formula	space group	functional	density of states within about 0.2 eV of the Fermi energy [states/eV per atom]
SnCr4	I4/m	WC	0.555